First-principles data

trigonal Al4 B1 N6 Sc1 (#156) | SevenNet-0 (machine-learned potential) | conventional cell volume: 126.0 Å³ | number of formula units Z: 1 | volume per atom: 10.50 Å³
WZ InP | DFT (LDA) | cell volume V (4 atoms): 99.56 Å³
tetragonal Cs3 F5 Mn1 (#127) | PBE+U | unit cell volume: 444.1 Å³ | number of formula units Z: 2 | volume per atom: 24.67 Å³
tetragonal Ga2 Nb1 Rh3 (#123) | HSEsol | unit cell volume (6 atoms): 82.58 Å³
SrCaCu2O4 (I4/mmm) | DFT-PBE | conventional cell volume: 205.4 Å³ | number of formula units Z: 2
BeZrN2 (P3m1) | DFT (r2SCAN) | cell volume V (4 atoms): 42.56 Å³ | volume per atom: 10.64 Å³
Ga4TeSeS2 (Pm) | PET-OMat-S (machine-learned potential) | unit cell volume: 216.6 Å³ | number of formula units Z: 1
cubic Cd1 Sn3 Te4 (#215) | DFT-PBEsol | unit cell volume: 335.8 Å³ | number of formula units Z: 1
trigonal Au1 Pd2 (#164) | PET-OMat-S (machine-learned potential) | volume of the unit cell (3 atoms): 48.53 Å³
tetragonal Se2 Zr1 (#137) | GFN1-xTB (tight binding) | cell volume (6 atoms): 143.1 Å³
trigonal Al2 Au2 Ca1 Zn1 (#164) | DFT (r2SCAN) | cell volume V: 116.6 Å³ | number of formula units Z: 1
trigonal Cu1 Mg1 P2 Y1 (#156) | DFT-PBEsol | volume of the conventional unit cell: 91.91 Å³ | number of formula units Z: 1 | volume per atom: 18.38 Å³